Computed values

Ba₂Bi₂OSr₂ (space group I4/mmm, no. 139) by r²SCAN+rVV10 -> vibrational entropy (50 K) 62.3 J/(mol K), vibrational entropy (100 K) 144.9 J/(mol K), vibrational entropy (200 K) 250.6 J/(mol K), vibrational entropy (298 K) 317.1 J/(mol K), vibrational entropy (600 K) 437.5 J/(mol K), vibrational entropy (1000 K) 525.7 J/(mol K)
Mg6HfS8 (space group Fm-3m) by DFT (r2SCAN) -> vibrational entropy (50 K) 22 J/(mol K), vibrational entropy (100 K) 100 J/(mol K), vibrational entropy (200 K) 270 J/(mol K), vibrational entropy (298 K) 398 J/(mol K), vibrational entropy (600 K) 645 J/(mol K), vibrational entropy (1000 K) 834 J/(mol K)
AlGaO₈P₂ (space group C2, no. 5) by DFT (r2SCAN) -> vibrational entropy (50 K) 20 J/(mol K), vibrational entropy (100 K) 58 J/(mol K), vibrational entropy (200 K) 132 J/(mol K), vibrational entropy (298 K) 197 J/(mol K), vibrational entropy (600 K) 352 J/(mol K), vibrational entropy (1000 K) 488 J/(mol K)
PdSO4 (space group C2/c) by DFT (r2SCAN) -> vibrational entropy (50 K) 11.4 J/(mol K), vibrational entropy (100 K) 31.8 J/(mol K), vibrational entropy (200 K) 71.4 J/(mol K), vibrational entropy (298 K) 105.6 J/(mol K), vibrational entropy (600 K) 185.4 J/(mol K), vibrational entropy (1000 K) 254.4 J/(mol K)
Lu₂Se₃ (lutetium(III) selenide) (space group Fddd, no. 70) by r²SCAN+rVV10 -> vibrational entropy (50 K) 27.0 J/(mol K), vibrational entropy (100 K) 76.5 J/(mol K), vibrational entropy (200 K) 150.0 J/(mol K), vibrational entropy (298 K) 197.0 J/(mol K), vibrational entropy (600 K) 282.5 J/(mol K), vibrational entropy (1000 K) 346.0 J/(mol K)
Er2CuB4O10 (space group P21/c) by DFT (r2SCAN) -> vibrational entropy (50 K) 10 J/(mol K), vibrational entropy (100 K) 46 J/(mol K), vibrational entropy (200 K) 133 J/(mol K), vibrational entropy (298 K) 218 J/(mol K), vibrational entropy (600 K) 432 J/(mol K), vibrational entropy (1000 K) 626 J/(mol K)
FeO₆Sr₃Y (space group R3̄c, no. 167) by r²SCAN+U -> vibrational entropy (50 K) 15 J/(mol K), vibrational entropy (100 K) 65 J/(mol K), vibrational entropy (200 K) 172 J/(mol K), vibrational entropy (298 K) 258 J/(mol K), vibrational entropy (600 K) 433 J/(mol K), vibrational entropy (1000 K) 569 J/(mol K)
FeMnNiS₃ (space group P2₁/m, no. 11) by r²SCAN+rVV10 -> vibrational entropy (50 K) 16.2 J/(mol K), vibrational entropy (100 K) 52.2 J/(mol K), vibrational entropy (200 K) 122.4 J/(mol K), vibrational entropy (298 K) 174.0 J/(mol K), vibrational entropy (600 K) 273.0 J/(mol K), vibrational entropy (1000 K) 348.6 J/(mol K)
tau-MnAl (space group P4/mmm) by DFT (r2SCAN) -> vibrational entropy (50 K) 1.4 J/(mol K), vibrational entropy (100 K) 9.8 J/(mol K), vibrational entropy (200 K) 31.0 J/(mol K), vibrational entropy (298 K) 47.8 J/(mol K), vibrational entropy (600 K) 80.6 J/(mol K), vibrational entropy (1000 K) 105.6 J/(mol K)
C3H9BF3P (space group P21/m) by r²SCAN+rVV10 -> vibrational entropy (50 K) 27 J/(mol K), vibrational entropy (100 K) 71 J/(mol K), vibrational entropy (200 K) 151 J/(mol K), vibrational entropy (298 K) 216 J/(mol K), vibrational entropy (600 K) 374 J/(mol K), vibrational entropy (1000 K) 527 J/(mol K)
gamma′-gallium selenide (GaSe) by r²SCAN+rVV10 -> vibrational entropy (50 K) 9.0 J/(mol K), vibrational entropy (100 K) 25.6 J/(mol K), vibrational entropy (200 K) 52.2 J/(mol K), vibrational entropy (298 K) 70.4 J/(mol K), vibrational entropy (600 K) 104.2 J/(mol K), vibrational entropy (1000 K) 129.4 J/(mol K) [measured: GaSe (phase not stated): standard entropy 16.8 cal/(mol K) (298 K)]
rock-salt manganese selenide (MnSe) by DFT (r2SCAN) -> vibrational entropy (50 K) 9.4 J/(mol K), vibrational entropy (100 K) 29.8 J/(mol K), vibrational entropy (200 K) 59.6 J/(mol K), vibrational entropy (298 K) 78.4 J/(mol K), vibrational entropy (600 K) 112.6 J/(mol K), vibrational entropy (1000 K) 138.0 J/(mol K) [measured: standard entropy 90.8 J/(mol K) (α (B1), 298 K)]
Ca2LaNbO6 (space group Pc) by DFT (r2SCAN) -> vibrational entropy (50 K) 16 J/(mol K), vibrational entropy (100 K) 57 J/(mol K), vibrational entropy (200 K) 145 J/(mol K), vibrational entropy (298 K) 219 J/(mol K), vibrational entropy (600 K) 373 J/(mol K), vibrational entropy (1000 K) 496 J/(mol K)
AsGd₂O₈V (space group I4̄m2, no. 119) by DFT (r2SCAN) -> vibrational entropy (50 K) 17 J/(mol K), vibrational entropy (100 K) 64 J/(mol K), vibrational entropy (200 K) 164 J/(mol K), vibrational entropy (298 K) 245 J/(mol K), vibrational entropy (600 K) 420 J/(mol K), vibrational entropy (1000 K) 564 J/(mol K)
BaGa₄ (space group I4/mmm, no. 139) by DFT (r2SCAN) -> vibrational entropy (50 K) 27.0 J/(mol K), vibrational entropy (100 K) 79.5 J/(mol K), vibrational entropy (200 K) 154.0 J/(mol K), vibrational entropy (298 K) 201.5 J/(mol K), vibrational entropy (600 K) 287.5 J/(mol K), vibrational entropy (1000 K) 350.5 J/(mol K)
Ba2ZrSnO6 (space group Fm-3m) by DFT (r2SCAN) -> vibrational entropy (50 K) 18 J/(mol K), vibrational entropy (100 K) 67 J/(mol K), vibrational entropy (200 K) 163 J/(mol K), vibrational entropy (298 K) 239 J/(mol K), vibrational entropy (600 K) 395 J/(mol K), vibrational entropy (1000 K) 518 J/(mol K)
HgMg₂Se₃ (space group Cc, no. 9) by r²SCAN+rVV10 -> vibrational entropy (50 K) 44.4 J/(mol K), vibrational entropy (100 K) 96.0 J/(mol K), vibrational entropy (200 K) 175.8 J/(mol K), vibrational entropy (298 K) 229.8 J/(mol K), vibrational entropy (600 K) 330.6 J/(mol K), vibrational entropy (1000 K) 406.2 J/(mol K)
B₂MnO₆Sn (space group R3̄, no. 148) by r²SCAN+U -> vibrational entropy (50 K) 6 J/(mol K), vibrational entropy (100 K) 30 J/(mol K), vibrational entropy (200 K) 90 J/(mol K), vibrational entropy (298 K) 145 J/(mol K), vibrational entropy (600 K) 275 J/(mol K), vibrational entropy (1000 K) 389 J/(mol K)
C₂H₁₄CuF₈N₂O₄V₂ (space group P1̄, no. 2) by r²SCAN+U+rVV10 -> vibrational entropy (50 K) 36 J/(mol K), vibrational entropy (100 K) 125 J/(mol K), vibrational entropy (200 K) 304 J/(mol K), vibrational entropy (298 K) 455 J/(mol K), vibrational entropy (600 K) 802 J/(mol K), vibrational entropy (1000 K) 1115 J/(mol K)
LaRhGe2 (space group Cmcm) by DFT (r2SCAN) -> vibrational entropy (50 K) 18.8 J/(mol K), vibrational entropy (100 K) 56.8 J/(mol K), vibrational entropy (200 K) 113.6 J/(mol K), vibrational entropy (298 K) 151.2 J/(mol K), vibrational entropy (600 K) 219.2 J/(mol K), vibrational entropy (1000 K) 270.0 J/(mol K)
In₂Zr (space group I4₁/amd, no. 141) by DFT (r2SCAN) -> vibrational entropy (50 K) 14.4 J/(mol K), vibrational entropy (100 K) 45.3 J/(mol K), vibrational entropy (200 K) 90.0 J/(mol K), vibrational entropy (298 K) 118.2 J/(mol K), vibrational entropy (600 K) 169.8 J/(mol K), vibrational entropy (1000 K) 207.6 J/(mol K)
MgO₄Ti₂ (space group Imma, no. 74) by r²SCAN+U -> vibrational entropy (50 K) 3.5 J/(mol K), vibrational entropy (100 K) 19.6 J/(mol K), vibrational entropy (200 K) 67.9 J/(mol K), vibrational entropy (298 K) 114.8 J/(mol K), vibrational entropy (600 K) 219.1 J/(mol K), vibrational entropy (1000 K) 304.5 J/(mol K)
Ho2CuB4O10 (space group P21/c) by DFT (r2SCAN) -> vibrational entropy (50 K) 10 J/(mol K), vibrational entropy (100 K) 46 J/(mol K), vibrational entropy (200 K) 133 J/(mol K), vibrational entropy (298 K) 218 J/(mol K), vibrational entropy (600 K) 434 J/(mol K), vibrational entropy (1000 K) 627 J/(mol K)
O₆PrSbSr₂ (space group P2₁/c, no. 14) by DFT (r2SCAN) -> vibrational entropy (50 K) 20 J/(mol K), vibrational entropy (100 K) 69 J/(mol K), vibrational entropy (200 K) 163 J/(mol K), vibrational entropy (298 K) 239 J/(mol K), vibrational entropy (600 K) 394 J/(mol K), vibrational entropy (1000 K) 517 J/(mol K)
BiCsTe₃Zn (space group Cmcm, no. 63) by r²SCAN+rVV10 -> vibrational entropy (50 K) 66.6 J/(mol K), vibrational entropy (100 K) 144.6 J/(mol K), vibrational entropy (200 K) 240.6 J/(mol K), vibrational entropy (298 K) 298.8 J/(mol K), vibrational entropy (600 K) 402.0 J/(mol K), vibrational entropy (1000 K) 478.2 J/(mol K)
C10H6Cl6CoN2 (space group P-4b2) by r²SCAN+rVV10 -> vibrational entropy (50 K) 48 J/(mol K), vibrational entropy (100 K) 130 J/(mol K), vibrational entropy (200 K) 270 J/(mol K), vibrational entropy (298 K) 382 J/(mol K), vibrational entropy (600 K) 650 J/(mol K), vibrational entropy (1000 K) 900 J/(mol K)
Ba₂H₃I (space group P3̄m1, no. 164) by DFT (r2SCAN) -> vibrational entropy (50 K) 34.2 J/(mol K), vibrational entropy (100 K) 76.2 J/(mol K), vibrational entropy (200 K) 129.6 J/(mol K), vibrational entropy (298 K) 167.4 J/(mol K), vibrational entropy (600 K) 251.4 J/(mol K), vibrational entropy (1000 K) 322.2 J/(mol K)
KZr2(PO4)3 (space group R-3c) by DFT (r2SCAN) -> vibrational entropy (50 K) 32 J/(mol K), vibrational entropy (100 K) 99 J/(mol K), vibrational entropy (200 K) 230 J/(mol K), vibrational entropy (298 K) 337 J/(mol K), vibrational entropy (600 K) 581 J/(mol K), vibrational entropy (1000 K) 790 J/(mol K)
Sr2MnHfS5 (space group Cmc21) by DFT (r2SCAN) -> vibrational entropy (50 K) 35.1 J/(mol K), vibrational entropy (100 K) 102.6 J/(mol K), vibrational entropy (200 K) 216.0 J/(mol K), vibrational entropy (298 K) 296.1 J/(mol K), vibrational entropy (600 K) 446.4 J/(mol K), vibrational entropy (1000 K) 559.8 J/(mol K)
Ag₂AlCr₂S₆ (space group C2/m, no. 12) by DFT (r2SCAN) -> vibrational entropy (50 K) 44 J/(mol K), vibrational entropy (100 K) 108 J/(mol K), vibrational entropy (200 K) 228 J/(mol K), vibrational entropy (298 K) 320 J/(mol K), vibrational entropy (600 K) 499 J/(mol K), vibrational entropy (1000 K) 637 J/(mol K)
GaI₃ (gallium triiodide) (space group P2₁/c, no. 14) by r²SCAN+rVV10 -> vibrational entropy (50 K) 56.0 J/(mol K), vibrational entropy (100 K) 105.6 J/(mol K), vibrational entropy (200 K) 166.8 J/(mol K), vibrational entropy (298 K) 204.8 J/(mol K), vibrational entropy (600 K) 273.6 J/(mol K), vibrational entropy (1000 K) 324.4 J/(mol K) [measured: GaI3 (phase not stated): standard entropy 205 J/(mol K) (298 K)]
Ba2Pd(PO4)2 (space group C2/m) by DFT (r2SCAN) -> vibrational entropy (50 K) 27 J/(mol K), vibrational entropy (100 K) 84 J/(mol K), vibrational entropy (200 K) 188 J/(mol K), vibrational entropy (298 K) 270 J/(mol K), vibrational entropy (600 K) 451 J/(mol K), vibrational entropy (1000 K) 603 J/(mol K)